DFT results

When Al3TiRh4 (P4/mmm) is calculated with BEEF-vdW, the formation energy is -1.0 eV per atom. When PdCuP2O7 (C2) is calculated with r2SCAN+U, the formation energy is -1.8 eV per atom. We ran vdW-DF-cx on Re3B (Cmcm) and found that its formation energy is -0.2 eV per atom. We ran r2SCAN+rVV10 on Bi4Y5S (I4/m) and found that its formation energy is -1.3 eV per atom. When In6P3AsSb2 (P3m1) is calculated with PBEsol, the formation energy is -0.1 eV per atom. When Ba4MnRh4Cu (P2/m) is calculated with r2SCAN+rVV10, the formation energy is -0.2 eV per atom. We ran r²SCAN on Mn4SiAsP2 (Pmm2) and found that its formation energy is -0.4 eV per atom. When Al2HgTeSe3 (P1) is calculated with r2SCAN+rVV10, the formation energy is -0.7 eV per atom.